Within DFT-r2SCAN, Ir3Sc (P4/mmm) is found to have a cell volume (20 atoms) of 301.6 Å³ and a volume per atom of 15.08 Å³.
Within DFT-PBEsol, RuHfSc4 (P4/mmm) is found to have a cell volume V (6 atoms) of 126.1 Å³ and a volume per atom of 21.01 Å³.
Within DFT-HSE06, PdCu4Sn (F-43m) is found to have a unit cell volume (24 atoms) of 336.3 Å³.
HgOHF (P212121) was studied in r2SCAN+rVV10, where its unit cell volume equals 198.2 Å³ and its number of formula units Z equals 4.